DFT results

Formula	Space group	System	Method	Remark	Result	experiment
orthorhombic ScCoIr	Imma	-	r2SCAN	-	calculated electronic band gap Eg with SOC included 0.00 eV	-
hexagonal ordered Ba₀.₅Ca₀.₅Ag₅	P6/mmm	-	PBEsol	-	formation energy per atom -0.16 eV per atom	-
tetragonal BaTiRuAs₂	I4̄m2	-	r2SCAN	-	electronic density of states near the Fermi level (within about 0.2 eV) 0.501 states/eV per atom; direction-averaged ωp 3.466 eV; in-plane Drude plasma frequency 4.084 eV; intraband plasma frequency ωp (E ∥ c) 1.636 eV; bulk resistivity × MFP, directional mean 19.26 10⁻¹⁶ Ω m²; ρ0λ within the basal plane 13.94 10⁻¹⁶ Ω m²	-
tetragonal Hf₄CuP	P4/mcc	-	r2SCAN	-	abs(CQ) for Cu 20.8 MHz; highest ν_NQR(Cu) 10.4 MHz; phosphorus electric field gradient (Vzz) 7.46 ×10²¹ V/m²; quadrupole asymmetry parameter for phosphorus 0.00	-
monoclinic Cu₂ZnCdV₂O₈	C2/m	+1.5% biaxial strain in the (001) plane	PBEsol	-	wavenumber of the lowest-lying optical phonon at the Brillouin zone centre (negative if imaginary) 42.27 cm^-1; average high-frequency dielectric constant 6.506; orientationally averaged refractive index in the long-wavelength limit 2.551	-
Ga6AlAs7	I-4m2	-	r2SCAN	-	formation energy per atom -0.48 eV per atom	-
orthorhombic SmNiSi₂	Cmcm	-	r2SCAN	-	Sm 5d PDOS per atom integrated over occupied states 2.4; centroid of the occupied Sm 5d PDOS (EF = 0) -2.83 eV; Ni 3d PDOS per atom integrated over occupied states 8.9; centroid of the occupied Ni 3d PDOS (EF = 0) -2.57 eV; Si 3p PDOS per atom integrated over occupied states 2.9; centroid of the occupied Si 3p PDOS (EF = 0) -3.58 eV	-
CaSiTeO6	P-6c2	+1.5% uniaxial strain along [0001]	r2SCAN	-	wavenumber of the lowest-lying optical phonon at the Brillouin zone centre (negative if imaginary) 60.56 cm^-1; average high-frequency dielectric constant 3.177; orientationally averaged refractive index in the long-wavelength limit 1.782; birefringence (ne − no) -0.144	-
trigonal CaMgPd₂Ge₂	P3̄m1	-	r2SCAN	-	mean Bader atomic volume of calcium 14.5 Å3; mean Bader atomic volume of magnesium 5.6 Å3; mean Bader atomic volume of palladium 23.8 Å3; mean Bader atomic volume of germanium 22.9 Å3	-
beta-B2O3	Cmc21	electrons	HSE06 + SOC	-	maximum S²σ/τ at 300 K 16 ×10¹⁰ W/(m K² s); maximum S²σ/τ at 600 K 50 ×10¹⁰ W/(m K² s); maximum S²σ/τ at 900 K 86 ×10¹⁰ W/(m K² s)	-
tetragonal Na₃FeH₇	P4₂/mnm	-	r2SCAN	-	convex hull distance ΔE_hull 0.0 meV atom⁻¹; E_coh per atom 2.43 eV per atom; mass density 2.04 g cm⁻³	-
Sc2ZrSe4	C2/m	-	r2SCAN	-	Sc-3d N(EF) per eV per Sc atom 0.28; Zr-4d N(EF) per eV per Zr atom 0.42; Se-4p N(EF) per eV per Se atom 0.028	-
tetragonal ordered Hf₀.₅Ti₀.₅O₂	I4₁md	-	HSEsol	-	calculated band gap Eg 3.87 eV	Hf0.5Ti0.5O2 (orthorhombic, Pbcn): optical gap 3.42 eV (film, annealed, indirect allowed transition, XPS Hf:Ti 0.38:0.62, optical absorption)
tetragonal ScHf₂Zr₄Ti	P4/mmm	-	r2SCAN	-	ρλ along the worst axis 11.1 ×10⁻¹⁶ Ω m²	-
triclinic C₂₂H₁₆N₂O₈	P1̄	-	r2SCAN+rVV10	-	effective mass of electrons along the crystallographic a axis 3.5 mₑ; effective electron mass at 5° to the ab-plane normal 19 mₑ	-
cubic ZrRuNiIn	F4̄3m	-	LDA (VWN)	-	electronic density of states near the Fermi level (within about 0.4 eV) 0.675 states/eV per atom	-
monoclinic Li₂FeO₃	C2/c	double counting: following, bands: pbesol, kelvin: 600	PBEsol+DMFT at 600 K	-	magnetic-ion contribution to the states at the poorer edge of the DMFT gap (0 if there is no gap or a wide band sets it) 0.00 %	-
cubic Cu₃ZnNi₄O₁₂	Im3̄	-	r2SCAN+U	-	Cu 3d PDOS per atom integrated over occupied states 9.1; centroid of the occupied Cu 3d PDOS (EF = 0) -4.22 eV; Zn 3d PDOS per atom integrated over occupied states 10; centroid of the occupied Zn 3d PDOS (EF = 0) -5.52 eV; Ni 3d PDOS per atom integrated over occupied states 8.0; centroid of the occupied Ni 3d PDOS (EF = 0) -3.83 eV	-
monoclinic ordered Ta₁.₂₅Nb₀.₇₅C	P2₁/m	-	r2SCAN	-	volume 13.9 Å³/atom	-
glassy Sn₀.₇₉Zn₀.₂₁O₁.₇₉	-	-	r2SCAN+rVV10	a learned potential made the glass; this method failed its lab check; its conductivities tend to be low	Allen–Feldman thermal conductivity κAF at T = 100 K 0.432 W m⁻¹ K⁻¹; Allen–Feldman thermal conductivity κAF at T = 150 K 0.575 W m⁻¹ K⁻¹; Allen–Feldman thermal conductivity κAF at T = 200 K 0.675 W m⁻¹ K⁻¹; Allen–Feldman thermal conductivity κAF at T = 250 K 0.745 W m⁻¹ K⁻¹; Allen–Feldman thermal conductivity κAF at T = 400 K 0.855 W m⁻¹ K⁻¹; Allen–Feldman thermal conductivity κAF at T = 500 K 0.888 W m⁻¹ K⁻¹	-
monoclinic MnAsS₄	C2/m	at 300 K	r2SCAN+rVV10	-	third-order anharmonic force in classically sampled thermal configurations as a percent of the harmonic force 16; % of heat-carrying phonon scattering from 4ph processes 5; percentage of κ_lat carried by phonon coherences 1	-
(NH4)2In2B2P4O16(OH)2	P-1	-	r2SCAN	-	Fröhlich coupling constant α for electrons 2.51; electron-polaron binding energy Eb 192 meV; electron polaron mass 1.0 mₑ; Frohlich coupling strength for holes 8.39; mean longitudinal optical phonon energy 74 meV	-
monoclinic PbMnPaO₆	C2	-	r2SCAN	-	hole mass mh at 12 degrees from [101̄] 4.0 mₑ; hole effective mass along [010] 9.1 mₑ; hole mass mh at 5 degrees from [101] 25 mₑ	-
rhombohedral ZnGaPS	R3m	temperature: 300	derived from AMSET without the carriers' screening of phonons (r2SCAN's bands fitted to HSE06's, with spin-orbit coupling), and from the phonons' Boltzmann equation (r2SCAN+rVV10)	-	peak n-type ZT at 600 K with the lattice thermal conductivity scaled from 300 K 0.086	-